First-principles data

Hg2Na3 [P4_2/mnm, No. 136]; DFT-r2SCAN; 5d orbital population per Hg atom (occupied states) 10; barycentre of the filled part of the Hg 5d band referenced to the Fermi energy -7.61 eV
Co2PaZr [Amm2, No. 38]; DFT-r2SCAN; 6d orbital population per Pa atom (occupied states) 3.5; barycentre of the filled part of the Pa 6d band referenced to the Fermi energy -2.76 eV; 5f orbital population per Pa atom (occupied states) 1.7; barycentre of the filled part of the Pa 5f band referenced to the Fermi energy -1.53 eV; 4d orbital population per Zr atom (occupied states) 2.9; barycentre of the filled part of the Zr 4d band referenced to the Fermi energy -2.15 eV
Ba3GeS5 [I4/mcm]; r²SCAN+rVV10; 5p orbital population per Ba atom (occupied states) 6.0; barium 5p band centre (filled states only, valence band top at zero) -12.39 eV; 4s orbital population per Ge atom (occupied states) 1.1; germanium 4s band centre (filled states only, valence band top at zero) -10.80 eV; 4p orbital population per Ge atom (occupied states) 2.3; 3p orbital population per S atom (occupied states) 5.1
Ge2PdPtSr [I-4m2, No. 119]; DFT-r2SCAN; 4d orbital population per Pd atom (occupied states) 9.3; barycentre of the filled part of the Pd 4d band referenced to the Fermi energy -3.52 eV; 5d orbital population per Pt atom (occupied states) 9.1; barycentre of the filled part of the Pt 5d band referenced to the Fermi energy -3.69 eV; 4s orbital population per Ge atom (occupied states) 1.5; barycentre of the filled part of the Ge 4s band referenced to the Fermi energy -8.97 eV